r²SCAN gives Mg3Ag4Ga4 in C2/m an electron occupation of the 4d subshell per silver atom of 9.8, an occupied Ag 4d band center relative to the Fermi level of -5.55 eV, an electron occupation of the 4s subshell per gallium atom of 1.4, an occupied Ga 4s band center relative to the Fermi level of -6.54 eV, an electron occupation of the 4p subshell per gallium atom of 2.8 and an occupied Ga 4p band center relative to the Fermi level of -3.29 eV.
r²SCAN gives GaNi2Sc6 in Immm, orthorhombic an electron occupation of the 3d subshell per scandium atom of 1.8, an occupied Sc 3d band center relative to the Fermi level of -1.44 eV, an electron occupation of the 3d subshell per nickel atom of 8.9, an occupied Ni 3d band center relative to the Fermi level of -2.34 eV, an electron occupation of the 4s subshell per gallium atom of 1.3 and an occupied Ga 4s band center relative to the Fermi level of -6.42 eV.
r²SCAN gives PtBi2LiO6 in P21/c, monoclinic an electron occupation of the 2p subshell per oxygen atom of 4.9 and an occupied O 2p band center relative to the Fermi level of -3.40 eV.
r²SCAN gives Zr3Ag2Zn in P4/mmm an electron occupation of the 4d subshell per zirconium atom of 3.3, an occupied Zr 4d band center relative to the Fermi level of -1.73 eV, an electron occupation of the 4d subshell per silver atom of 9.7, an occupied Ag 4d band center relative to the Fermi level of -5.37 eV, an electron occupation of the 3d subshell per zinc atom of 9.9 and an occupied Zn 3d band center relative to the Fermi level of -7.33 eV.
r²SCAN predicts that Ir5La2Si4 in Fmmm, orthorhombic has an electron occupation of the 3p subshell per silicon atom of 2.7 and an occupied Si 3p band center relative to the Fermi level of -4.53 eV.
r2SCAN+U+rVV10 predicts that CsNaMn2Br6 in C2/c has an electron occupation of the 5p subshell per cesium atom of 6.0, an occupied Cs 5p band center relative to the valence band maximum of -6.45 eV, an electron occupation of the 3d subshell per manganese atom of 5.2, an occupied Mn 3d band center relative to the valence band maximum of -2.73 eV, an electron occupation of the 4p subshell per bromine atom of 5.7 and an occupied Br 4p band center relative to the valence band maximum of -1.30 eV.
r²SCAN predicts that AuSc6As2Se3 in C2/m, monoclinic has an electron occupation of the 3d subshell per scandium atom of 1.9, an occupied Sc 3d band center relative to the Fermi level of -2.86 eV, an electron occupation of the 5d subshell per gold atom of 9.5, an occupied Au 5d band center relative to the Fermi level of -5.36 eV, an electron occupation of the 4s subshell per arsenic atom of 1.6 and an occupied As 4s band center relative to the Fermi level of -11.50 eV.
r2SCAN+rVV10 gives AcInNa2I6 in R3, rhombohedral an electron occupation of the 5s subshell per indium atom of 2.0, an occupied In 5s band center relative to the valence band maximum of -2.51 eV, an electron occupation of the 5p subshell per indium atom of 0.9, an electron occupation of the 6d subshell per actinium atom of 1.7, an electron occupation of the 5f subshell per actinium atom of 0.5 and an occupied Ac 5f band center relative to the valence band maximum of -2.41 eV.
r²SCAN predicts that BiAu3 in Pmmn, orthorhombic has an electron occupation of the 5d subshell per gold atom of 9.7, an occupied Au 5d band center relative to the Fermi level of -4.43 eV, an electron occupation of the 6s subshell per bismuth atom of 2.0, an occupied Bi 6s band center relative to the Fermi level of -11.11 eV, an electron occupation of the 6p subshell per bismuth atom of 3.2 and an occupied Bi 6p band center relative to the Fermi level of -3.66 eV.
r²SCAN predicts that Pb3CrLa5 in P-62m, hexagonal has an electron occupation of the 5d subshell per lanthanum atom of 2.1, an occupied La 5d band center relative to the Fermi level of -1.49 eV, an electron occupation of the 4f subshell per lanthanum atom of 0.1, an occupied La 4f band center relative to the Fermi level of -1.12 eV, an electron occupation of the 3d subshell per chromium atom of 4.8 and an occupied Cr 3d band center relative to the Fermi level of -1.95 eV.
r²SCAN gives NbRuRhGa in I-4m2 an electron occupation of the 4s subshell per gallium atom of 1.1, an occupied Ga 4s band center relative to the Fermi level of -7.62 eV, an electron occupation of the 4p subshell per gallium atom of 2.3 and an occupied Ga 4p band center relative to the Fermi level of -3.89 eV.
r²SCAN gives Au2Ho7Te2 in C2/m, monoclinic an electron occupation of the 5d subshell per holmium atom of 2.1, an occupied Ho 5d band center relative to the Fermi level of -2.05 eV, an electron occupation of the 5d subshell per gold atom of 9.4, an occupied Au 5d band center relative to the Fermi level of -5.36 eV, an electron occupation of the 5s subshell per tellurium atom of 1.6 and an occupied Te 5s band center relative to the Fermi level of -12.56 eV.
r²SCAN predicts that WYO4Cl in C2/m, monoclinic has an electron occupation of the 4d subshell per yttrium atom of 1.1, an occupied Y 4d band center relative to the valence band maximum of -3.18 eV, an electron occupation of the 5d subshell per tungsten atom of 3.1, an occupied W 5d band center relative to the valence band maximum of -4.50 eV, an electron occupation of the 2p subshell per oxygen atom of 4.8 and an occupied O 2p band center relative to the valence band maximum of -2.95 eV.
r2SCAN+rVV10 gives La5P4F in I4 an electron occupation of the 5d subshell per lanthanum atom of 2.0, an occupied La 5d band center relative to the Fermi level of -2.93 eV, an electron occupation of the 4f subshell per lanthanum atom of 0.2, an occupied La 4f band center relative to the Fermi level of -2.17 eV, an electron occupation of the 3p subshell per phosphorus atom of 3.8 and an occupied P 3p band center relative to the Fermi level of -2.58 eV.
r²SCAN predicts that Al4AuBa2Si3 in P-4m2, tetragonal has an electron occupation of the 3p subshell per silicon atom of 3.2 and an occupied Si 3p band center relative to the Fermi level of -3.47 eV.
r2SCAN+rVV10 predicts that Rb2U2ZrS6 in C2/m has an electron occupation of the 3p subshell per sulfur atom of 4.7 and an occupied S 3p band center relative to the Fermi level of -3.85 eV.
r²SCAN gives In2ZnRh4Sc in P4/mmm, tetragonal an electron occupation of the 5s subshell per indium atom of 1.1, an occupied In 5s band center relative to the Fermi level of -6.55 eV, an electron occupation of the 5p subshell per indium atom of 2.2 and an occupied In 5p band center relative to the Fermi level of -3.48 eV.
r²SCAN gives InSc5 in Cm, monoclinic an electron occupation of the 3d subshell per scandium atom of 1.8, an occupied Sc 3d band center relative to the Fermi level of -0.87 eV, an electron occupation of the 5s subshell per indium atom of 1.3, an occupied In 5s band center relative to the Fermi level of -5.65 eV, an electron occupation of the 5p subshell per indium atom of 2.7 and an occupied In 5p band center relative to the Fermi level of -2.06 eV.
r²SCAN gives TaPa2Na3N6 in C2/m, monoclinic an electron occupation of the 2p subshell per nitrogen atom of 4.0 and an occupied N 2p band center relative to the valence band maximum of -2.00 eV.
r²SCAN predicts that Sc3SbPO in P21/m has an electron occupation of the 3p subshell per phosphorus atom of 4.1, an occupied P 3p band center relative to the Fermi level of -3.39 eV, an electron occupation of the 2p subshell per oxygen atom of 4.9 and an occupied O 2p band center relative to the Fermi level of -6.09 eV.
r²SCAN gives Zn2InGa2 in P4/mbm an electron occupation of the 4s subshell per gallium atom of 1.5, an occupied Ga 4s band center relative to the Fermi level of -5.53 eV, an electron occupation of the 4p subshell per gallium atom of 2.4 and an occupied Ga 4p band center relative to the Fermi level of -3.93 eV.
r²SCAN predicts that Ni9La2Si in Cmmm, orthorhombic has an electron occupation of the 3p subshell per silicon atom of 3.1 and an occupied Si 3p band center relative to the Fermi level of -4.04 eV.
r²SCAN gives Al3GaZn4La2 in P-4m2, tetragonal an electron occupation of the 4s subshell per gallium atom of 1.3, an occupied Ga 4s band center relative to the Fermi level of -6.43 eV, an electron occupation of the 4p subshell per gallium atom of 2.6, an occupied Ga 4p band center relative to the Fermi level of -2.92 eV, an electron occupation of the 3p subshell per aluminum atom of 2.7 and an occupied Al 3p band center relative to the Fermi level of -2.56 eV.
r2SCAN+U predicts that Co2CuAgF8 in Cmmm, orthorhombic has an electron occupation of the 4d subshell per silver atom of 9.5, an occupied Ag 4d band center relative to the Fermi level of -2.21 eV, an electron occupation of the 3d subshell per copper atom of 9.0, an occupied Cu 3d band center relative to the Fermi level of -3.13 eV, an electron occupation of the 3d subshell per cobalt atom of 7.1 and an occupied Co 3d band center relative to the Fermi level of -2.73 eV.
r2SCAN+rVV10 predicts that HgRaBr4 in I41/amd, tetragonal has an electron occupation of the 5d subshell per mercury atom of 10, an occupied Hg 5d band center relative to the valence band maximum of -5.24 eV, an electron occupation of the 4p subshell per bromine atom of 5.7 and an occupied Br 4p band center relative to the valence band maximum of -0.93 eV.
r2SCAN+rVV10 predicts that KYI4 in C2/m has an electron occupation of the 3p subshell per potassium atom of 6.0, an occupied K 3p band center relative to the valence band maximum of -12.76 eV, an electron occupation of the 4d subshell per yttrium atom of 1.7, an electron occupation of the 5p subshell per iodine atom of 5.4 and an occupied I 5p band center relative to the valence band maximum of -1.39 eV.
r²SCAN gives Ag2Mg2Sr in I4/mmm, tetragonal an electron occupation of the 4d subshell per silver atom of 9.9 and an occupied Ag 4d band center relative to the Fermi level of -5.23 eV.
r²SCAN gives HfMnCu2S4 in I-42m, tetragonal an electron occupation of the 3d subshell per copper atom of 9.7, an occupied Cu 3d band center relative to the valence band maximum of -1.61 eV, an electron occupation of the 3d subshell per manganese atom of 5.3, an occupied Mn 3d band center relative to the valence band maximum of -2.98 eV, an electron occupation of the 5d subshell per hafnium atom of 2.6 and an electron occupation of the 3p subshell per sulfur atom of 4.9.
r²SCAN predicts that ReK2RbCs2O6 in C2/m, monoclinic has an electron occupation of the 5p subshell per cesium atom of 5.9, an occupied Cs 5p band center relative to the valence band maximum of -7.84 eV, an electron occupation of the 4p subshell per rubidium atom of 5.9, an occupied Rb 4p band center relative to the valence band maximum of -10.52 eV, an electron occupation of the 3p subshell per potassium atom of 6.0 and an occupied K 3p band center relative to the valence band maximum of -12.29 eV.
r2SCAN+rVV10 predicts that Bi2Sr4N in I4/mmm, tetragonal has an electron occupation of the 6s subshell per bismuth atom of 1.8, an occupied Bi 6s band center relative to the Fermi level of -9.48 eV, an electron occupation of the 6p subshell per bismuth atom of 4.8, an occupied Bi 6p band center relative to the Fermi level of -0.82 eV, an electron occupation of the 2p subshell per nitrogen atom of 4.7 and an occupied N 2p band center relative to the Fermi level of -0.92 eV.
r2SCAN+rVV10 predicts that K3BAs2 in C2/c has an electron occupation of the 3p subshell per potassium atom of 6.0, an occupied K 3p band center relative to the valence band maximum of -14.48 eV, an electron occupation of the 2p subshell per boron atom of 2.5, an electron occupation of the 4s subshell per arsenic atom of 1.6, an occupied As 4s band center relative to the valence band maximum of -9.73 eV and an electron occupation of the 4p subshell per arsenic atom of 4.1.
r²SCAN gives Ba2RhGa7 in P-4m2 an electron occupation of the 4p subshell per gallium atom of 2.3 and an occupied Ga 4p band center relative to the Fermi level of -3.17 eV.